rhombohedral Mg3TeO6 [R3], magnesium interstitial by r2SCAN with HSE06 band edges (remark: further charges may be stable) -> spectral width of the emission at T = 300 K (h⁺ capture, initial q = 0) 0.71 eV
tetragonal Pt3AuZn2 [P4/mmm] by r2SCAN -> average QTAIM charge of Pt -0.47 e, average QTAIM charge of Au 0.03 e, average QTAIM charge of Zn 0.69 e
SrY2O4 [Pnma] by r2SCAN -> pressure coefficient of the highest-frequency mode 4.7 cm-1/GPa, Grüneisen parameter of the highest-frequency mode 0.90, min. Grüneisen γ (modes ≥ 50 cm-1) -0.6, incompressibility 118 GPa
tetragonal Nb3B2(100) on cubic Ca3SnO(110) by r2SCAN+rVV10 (remark: this method failed a lab check: work of separation) -> separation work 1.81 J/m²
cubic NaPrRuH6 [F-43m] by HSEsol -> highest spin magnetic moment among all atomic sites 1.906 μ_B
monoclinic CsTaV2O8 [P21/m] by r2SCAN -> NN V–O separation 1.60 Å, NN Ta–O separation 1.92 Å, NN Cs–O separation 3.04 Å
monoclinic Zr6N5 [C2/m], (10-1) surface plane by r2SCAN -> specific surface energy 1.60 J/m²
Li2GaAlTe4 [I-4] by HSE06 -> calculated direct band gap 2.90 eV, calculated band gap with SOC 2.27 eV, density ρ 4.29 g cm⁻³, formation energy with respect to competing phases 1 meV atom⁻¹